First-principles data

crystal, space group, system, theory, remark, result
C16H22N2O20P4Zn3, P-1, -, HSE06 hybrid DFT, -, calculated layer band gap 4.24 eV
ordered Sc0.2Al0.4Ga0.4N, R3m, -, MACE-MPA-0 (machine-learned potential), -, volume 11.9 Å³/atom
LiIn3Ta2O6, P63/mcm, -, r2SCAN+rVV10, -, volume 15.0 Å³/atom
Ho2Cu(SO4)2(TeO3)2, P-1, -, r2SCAN meta-GGA, -, vibrational free energy (50 K) 79 meV/atom; vibrational free energy (100 K) 77 meV/atom; vibrational free energy (200 K) 67 meV/atom; vibrational free energy (298 K) 50 meV/atom; vibrational free energy (600 K) -37 meV/atom; vibrational free energy (1000 K) -204 meV/atom
ordered Mg0.125Zn0.875O, P3m1, point defect Mg(i), HSE06 hybrid DFT, further charges may be stable, transition level above valence band (+2/+1) 2.64 eV; transition level below conduction band (+2/+1) 0.18 eV; transition level above valence band (+1/0) 2.77 eV; transition level below conduction band (+1/0) 0.04 eV
Au2Al, Pnma, -, r2SCAN meta-GGA, -, "electrons per atom (filled shells, Au 5d) 9.6; band centre from the Fermi level (filled shells, Au 5d) -5.57 eV; electrons per atom (filled shells, Al 3p) 2.5; band centre from the Fermi level (filled shells, Al 3p) -4.80 eV"
NaO(11-20) slab, P6_3/mmc, 9.2 Å thick film, r2SCAN+D4, -, surface electron affinity 1.23 eV
Bi2(SO4)3, C2/c, -, r2SCAN meta-GGA, -, vibrational free energy (50 K) 88 meV/atom; vibrational free energy (100 K) 86 meV/atom; vibrational free energy (200 K) 74 meV/atom; vibrational free energy (298 K) 56 meV/atom; vibrational free energy (600 K) -31 meV/atom; vibrational free energy (1000 K) -197 meV/atom
YTaRu4Sn2, P4/mmm, temperature: 300, "Boltzmann equation in PET-MAD, on a structure that the potential relaxed and DFT didn't", -, "mean width of the phonons, as a share of their frequency, at 300 K by the Boltzmann equation in a learned potential 0.35 %; share of the lattice thermal conductivity that is tunnelling between modes at 300 K by the Boltzmann equation in a learned potential 1.13 %; share of the heat-carrying phonons' scattering that is by four-phonon collisions at 300 K by the Boltzmann equation in a learned potential 5.5 %; free path beyond which half of the heat is carried at 300 K by the Boltzmann equation in a learned potential 27.0 nm"
ordered Mo0.5W0.5O3, P4mm, "ε_[110] = -0.8%, uniaxial", GGA-PBEsol, doubtful, mean electron mass 0.30 m_e
Mn2NiMoO6, R3, 8 GPa, GGA-PBEsol, doubtful: it relaxed to a cell whose proportions differ from the given one's by over 8%, density of states within about 0.2 eV of the Fermi level 0.505 states/eV per atom; spin polarisation near the Fermi level -64.58 %; largest spin moment on one atom 1.920 μB
TaW, Pm-3m, -, r2SCAN meta-GGA, -, density of states within about 0.4 eV of the Fermi level 0.742 states/eV per atom